Calculated properties

Within r2SCAN, RbErBeF6 (P2_1/m) is found to have an electron density of states mass of 0.59 m_e, an effective density of conduction states at 300 K of 1.1e+19 per cm³ and a distance to the next conduction band of 0.79 eV.

Cs2Nb4O11 (Imma) was studied in r2SCAN, where its electron density of states mass equals 3.5 m_e, its effective density of conduction states at 300 K equals 1.6e+20 per cm³, its distance to the next conduction band equals 0.00 eV, its hole mass equals 9.1 m_e, its hole density of states mass equals 12 m_e and its effective density of valence states at 300 K equals 1.1e+21 per cm³.

Within r²SCAN+U+rVV10, KVAsI6 (P312) is found to have an electron density of states mass of 3.8 m_e, an effective density of conduction states at 300 K of 1.9e+20 per cm³, a distance to the next conduction band of its spin of 0.01 eV, a hole mass of 7.9 m_e, a hole density of states mass of 9.1 m_e and an effective density of valence states at 300 K of 6.9e+20 per cm³.

Within r2SCAN, Ca3Be2(HPO4)2(PO4)2·4H2O (P2_1/c) is found to have an electron density of states mass of 0.52 m_e, an effective density of conduction states at 300 K of 9.3e+18 per cm³, a distance to the next conduction band of 0.54 eV, a hole mass of 13 m_e, a hole density of states mass of 12 m_e and an effective density of valence states at 300 K of 1e+21 per cm³.

KCdRuCl6 (P312) was studied in r²SCAN+rVV10, where its electron density of states mass equals 6.6 m_e, its effective density of conduction states at 300 K equals 4.3e+20 per cm³, its distance to the next conduction band of its spin equals 1.38 eV, its hole mass equals 10 m_e, its hole density of states mass equals 10 m_e and its effective density of valence states at 300 K equals 8.3e+20 per cm³.

RbK2VO4 (I-42m) was studied in r2SCAN, where its electron density of states mass equals 2.7 m_e, its effective density of conduction states at 300 K equals 1.1e+20 per cm³, its distance to the next conduction band equals 0.17 eV, its hole mass equals 7.1 m_e, its hole density of states mass equals 13 m_e and its effective density of valence states at 300 K equals 1.2e+21 per cm³.

BaCuSbSe3 (P21/m) was studied in r²SCAN+rVV10, where its electron density of states mass equals 0.68 m_e, its effective density of conduction states at 300 K equals 1.4e+19 per cm³, its distance to the next conduction band equals 0.40 eV, its hole mass equals 1.4 m_e, its hole density of states mass equals 4.3 m_e and its effective density of valence states at 300 K equals 2.3e+20 per cm³.

Within r²SCAN+rVV10, BiHgTeI (P3m1) is found to have an electron density of states mass of 0.29 m_e, an effective density of conduction states at 300 K of 4e+18 per cm³, a distance to the next conduction band of 0.45 eV, a hole mass of 0.79 m_e, a hole density of states mass of 1.5 m_e and an effective density of valence states at 300 K of 4.8e+19 per cm³.

Fr2AgIrF6 (Fm-3m) was studied in r2SCAN, where its electron density of states mass equals 1.7 m_e, its effective density of conduction states at 300 K equals 5.4e+19 per cm³, its distance to the next conduction band equals 1.34 eV, its hole mass equals 42 m_e and its distance to the next valence band equals 0.00 eV.

Rb3La2InO6 (C2/m) was studied in r2SCAN, where its electron density of states mass equals 0.45 m_e, its effective density of conduction states at 300 K equals 7.7e+18 per cm³, its distance to the next conduction band equals 1.57 eV, its hole mass equals 2.9 m_e, its hole density of states mass equals 9.1 m_e and its effective density of valence states at 300 K equals 6.9e+20 per cm³.

KIBr (C2/m) was studied in r²SCAN+rVV10, where its electron density of states mass equals 2.9 m_e, its effective density of conduction states at 300 K equals 1.3e+20 per cm³, its distance to the next conduction band equals 2.44 eV, its hole mass equals 2.1 m_e, its hole density of states mass equals 6.2 m_e and its effective density of valence states at 300 K equals 3.9e+20 per cm³.

K4Br2ClF (Imma) was studied in r²SCAN+rVV10, where its electron density of states mass equals 0.45 m_e, its effective density of conduction states at 300 K equals 7.5e+18 per cm³, its distance to the next conduction band equals 1.23 eV, its hole mass equals 3.2 m_e, its hole density of states mass equals 6.0 m_e and its effective density of valence states at 300 K equals 3.7e+20 per cm³.